DFT results

With r²SCAN, we obtain for KAu(NO3)4 in P21/c a n(K 3p) per atom summed over filled states of 6.0, a normalized first moment of the occupied K 3p projected density of states about the VBM of -10.85 eV, a n(Au 5d) per atom summed over filled states of 8.9, a normalized first moment of the occupied Au 5d projected density of states about the VBM of -3.26 eV, a n(N 2p) per atom summed over filled states of 1.8 and a normalized first moment of the occupied N 2p projected density of states about the VBM of -7.64 eV.
With HSE06+SOC, we obtain for CB electrons in triclinic GaPO3S in P1, no. 1 a maximum power factor per unit relaxation time (PF/τ) at 300 K of 2.9 ×10¹⁰ W/(m K² s), a maximum power factor per unit relaxation time (PF/τ) at 600 K of 7.9 ×10¹⁰ W/(m K² s) and a maximum power factor per unit relaxation time (PF/τ) at 900 K of 14 ×10¹⁰ W/(m K² s).
Calculations on melt-quenched amorphous Sb17Se73S10 with r2SCAN+rVV10 yield a gravimetric density of 4.470 g/cm³, an E-modulus of 14.370 GPa and a bond length (mean) of 2.489 angstrom.
Calculations on the Al_B defect in hR24-tungsten triboride (1 of 24 replaced) with r²SCAN yield a cell parameter a of 5.291 angstrom, a cell length c of 9.398 angstrom, an average distance from the dopant site to its 3 nearest neighbors of 1.977 angstrom and a relative change in volume per atom of 3.522 %.
Calculations on the (0001) surface of rhombohedral Rb-Pt-In-Ga compound RbPt3In5Ga in R-3m, no. 166 with r2SCAN+rVV10 yield a work function of 2.48 eV.
Calculations on the 2D heterostructure TiNBr/WSi2N4 with r2SCAN+rVV10 with HSE06 band edges (remark: unreliable, as it has next to no gap; this method failed a lab check: barrier for holes) yield a band offset VBM(WSi2N4) − VBM(TiNBr) of 0.818 eV.
With r²SCAN, we obtain for AlSiO3 in P-31m an electron density-of-states effective mass of 8.2 m₀, an effective density of states in the conduction band at 300 K of 5.9e+20 per cm³, an energy separation to the next conduction band of 0.00 eV, an effective hole mass of 0.94 m₀, a hole density-of-states effective mass of 1.3 m₀ and a valence-band effective DOS at 300 K of 3.6e+19 per cm³.
With PBE+D3, we obtain for cotunnite-type strontium hydride a ΔH_f of -0.62 eV atom⁻¹. In experiments on it, the formation enthalpy is -176 kJ/mol, or -0.608 eV/atom (298 K, calorimetry).
With r²SCAN, we obtain for cubic CuInCr4S8 (copper indium chromium sulfide) in F-43m, no. 216 (T/K = 600) a wavenumber below which vibrational modes carry 50% of the heat current of 41 1/cm and a wavenumber below which vibrational modes carry 90% of the heat current of 146 1/cm.
With r²SCAN, we obtain for monoclinic Fe3PdP8 (iron palladium phosphide) in P2/m, no. 10 a mean Bader charge on iron atoms of 0.39 e, a mean Bader charge on palladium atoms of 0.01 e and a mean Bader charge on phosphorus atoms of -0.15 e.
Calculations on Mg3SiPN5 in P21/c with r2SCAN+rVV10 yield a calculated E_g (direct) of 4.47 eV.
Calculations on monoclinic ScBiSe3 (scandium bismuth selenide) in P2_1/m, no. 11 with LDA yield a calculated E_gap of 0.95 eV.
With r2SCAN+rVV10, we obtain for monoclinic C2H8Cl6CuNZr in P2_1/c, no. 14 a compression modulus of 17 GPa.
Calculations on cuspidine-type Sr4Si2O7F2 with r²SCAN yield a stiffness coefficient c44 of 44.3 GPa, a stiffness coefficient c55 of 37.3 GPa, a stiffness coefficient c66 of 53.3 GPa, a stiffness coefficient c15 of 3.2 GPa, a stiffness coefficient c25 of -0.5 GPa and a stiffness coefficient c35 of 0.2 GPa.
With r2SCAN+SOC, we obtain for holes in marcasite-type osmium ditelluride (remark: The undoped crystal's own electrons and holes change the coefficient by 10 μV/K or more up to 10¹⁹ per cm³ at 900 K, and the second set's often at heavier doping and lower temperature too. Those values hang on the gap, and on giving electrons and holes the same relaxation time. r2SCAN usually makes a gap too narrow. HSE06 gives these bands a gap of 1.07 eV) a maximum PF/τ at 300 K with a Seebeck coefficient of at least 100 μV/K in magnitude of 6.0 ×10¹⁰ W/(m K² s).
With PBEsol+SOC, we obtain for tetragonal Pt-Zn compound PtZn3 in I4/mmm, no. 139 an electron-phonon coupling parameter λ_ep of 0.35, a partial λ of the lowest three phonon branches relative to λ_tot of 64 %, a T_c of 0.00 K, an anisotropic T_c of 0.12 K, a phonon-enhanced Sommerfeld coefficient of 2.9 mJ/(K² mol of formula units) and a D(E_F) including both spins of 0.23 per eV per atom.